DFT results

| Compound | Functional | Remark | Vibrational entropy S_vib at 300 K [k_B per atom] | Energy of zero-point motion [meV atom⁻¹] |
|---|---|---|---|---|
| melt-quenched amorphous SiAlMgBON (26.1 at.% Si, 6.4 at.% Al, 5.6 at.% Mg, 4.7 at.% B, 22.3 at.% O and 34.9 at.% N) | r2SCAN+rVV10 | a learned potential made the glass | 1.42 | 106 |
| melt-quenched amorphous Se-Ge-Sb-S (31 at.% Ge, 30 at.% Sb and 5 at.% S, balance Se) | r2SCAN+rVV10 | a learned potential made the glass | 5.00 | 25.2 |
| melt-quenched amorphous Te-As-Ge (38 at.% As and 22 at.% Ge, balance Te) | r2SCAN+rVV10 | a learned potential made the glass | 5.18 | 23.9 |
| melt-quenched amorphous tantalum titanium silicon lanthanum oxide (Ta0.44Ti0.3Si0.21La0.05O2.195) | r2SCAN+rVV10 | a learned potential made the glass | 2.21 | 78.5 |
| melt-quenched amorphous silicon aluminum germanium oxide (Si0.73Al0.17Ge0.1O1.915) | r2SCAN+rVV10 | a learned potential made the glass; the cells have voids | 1.77 | 100 |
| amorphous In77Si17Ge6 oxide | r2SCAN+rVV10 | a learned potential made the glass | 2.50 | 69.7 |
| melt-quenched amorphous Si-doped HfO2 (8 cation % Si) | r2SCAN+rVV10 | a learned potential made the glass | 2.39 | 70.3 |
| melt-quenched amorphous silicon aluminum calcium oxide (Si0.58Al0.33Ca0.09O1.745) | r2SCAN+rVV10 | a learned potential made the glass | 1.76 | 97.4 |
| melt-quenched amorphous SiC0.695 (mass density 2.348 g cm⁻³) | r2SCAN+rVV10 | a learned potential made the glass | 1.58 | 89.3 |
| amorphous Ge36Si14Se50 | r2SCAN+rVV10 | a learned potential made the glass | 4.46 | 32.1 |
| melt-quenched amorphous SiCaON (29.5 at.% Si, 13.2 at.% Ca, 27.5 at.% O and 29.8 at.% N) | r2SCAN+rVV10 | a learned potential made the glass | 1.72 | 95.6 |
| amorphous Si76Sr14Al5B5 oxide | r2SCAN+rVV10 | a learned potential made the glass | 1.89 | 99.3 |
| melt-quenched amorphous Al-Lu-O (cation ratio Al:Lu = 68:32) | r2SCAN+rVV10 | a learned potential made the glass | 2.02 | 80.3 |
| melt-quenched amorphous Si-Al-O (cation ratio Si:Al = 76:24) | r2SCAN+rVV10 | a learned potential made the glass; the cells have voids | 1.72 | 102 |
| melt-quenched amorphous niobium lanthanum bismuth silicon oxide (Nb0.65La0.18Bi0.12Si0.05O2.175) | r2SCAN+rVV10 | a learned potential made the glass | 2.55 | 68.2 |
| melt-quenched amorphous IGTO (Sn:In:Ga = 71:20:9) | r2SCAN+rVV10 | a learned potential made the glass | 2.39 | 67.7 |
| amorphous Si50Na35Li15 oxide | r2SCAN+rVV10 | a learned potential made the glass | 2.12 | 87.2 |
| melt-quenched amorphous SiBON (27.4 at.% Si, 8.7 at.% B, 56.3 at.% O and 7.7 at.% N) | r2SCAN+rVV10 | a learned potential made the glass; the cells have voids | 1.58 | 111 |
| melt-quenched amorphous Si-O-H (9 at.% O and 6 at.% H, balance Si, mass density 2.171 g cm⁻³) | r2SCAN+rVV10 | a learned potential made the glass | 2.33 | 70.8 |
| melt-quenched amorphous Mo-B-W (40 at.% B and 19 at.% W, balance Mo) | r²SCAN | a learned potential made the glass | 2.74 | 60.3 |
| amorphous Si51B29Ba20 oxynitride with 21% N | r2SCAN+rVV10 | a learned potential made the glass | 1.97 | 103 |
| melt-quenched amorphous niobium titanium silicon tellurium oxide (Nb0.62Ti0.2Si0.07Te0.11O2.31) | r2SCAN+rVV10 | a learned potential made the glass | 2.31 | 73.4 |
| amorphous Si52H25C23 at 2.187 g/cm³ | r2SCAN+rVV10 | a learned potential made the glass | 1.47 | 120 |
| melt-quenched amorphous SiBON (39.2 at.% Si, 3.4 at.% B, 5.2 at.% O and 52.2 at.% N) | r2SCAN+rVV10 | a learned potential made the glass | 1.193 | 113 |